Simulation summary

DFT-r2SCAN gives Zr2Ru6B (Fm-3m) a volume of 14.3 Å³ per atom. r2SCAN+rVV10 gives GaGeSe (R-3m) a highest phonon frequency of 308 cm-1, a mean phonon frequency of 172 cm-1, a Debye temperature of the mean phonon frequency of 330 K, a widest phonon gap of 12 cm-1, a zero point energy of 32.0 meV/atom and an isochoric specific heat at 298 K of 0.316 J/(g K). DFT-HSE06 gives the (100) surface of Dy2Mo2O7 (I41/a) (ending in half a plane of O over half a plane of DyMo, half a plane of O and DyMoO3, from the bulk band edges) (remark: 4f levels left out) a surface ionization energy of 4.10 eV. r2SCAN and r2SCAN+rVV10 gives Sr2SeS (R-3m) an electronic permittivity of 4.52, an ionic permittivity of 5.70, a refractive index of 2.13, a birefringence of 0.004, a reflectance below the gap of 0.130 and an electronic polarisability of 14.8 Å³ per formula unit. DFT-r2SCAN gives MgAl2Si6O16 (P1) an electrons per atom (filled shells, Al 3p) of 0.7, a band centre from the valence band top (filled shells, Al 3p) of -3.39 eV, an electrons per atom (filled shells, Si 3p) of 0.9, a band centre from the valence band top (filled shells, Si 3p) of -4.57 eV, an electrons per atom (filled shells, O 2p) of 5.2 and a band centre from the valence band top (filled shells, O 2p) of -2.74 eV. r2SCAN+rVV10 gives C12H7Br3O (P-1) a bulk over shear modulus of 2.93, a longitudinal sound speed of 2.58 km/s, a transverse sound speed of 1.25 km/s, a mean sound speed of 1.41 km/s, a Debye temperature of 178 K and a minimum lattice thermal conductivity of 0.51 W/(m K). r2SCAN+U+rVV10 predicts that CrSb2F12 (P-1) has a formation energy of -2.52 eV per atom. DFT-r2SCAN predicts that PmSc(BO3)2 (R-3) has an electron mass (in the ab plane) of 1.7 m_e and an electron mass (along c) of 1.6 m_e.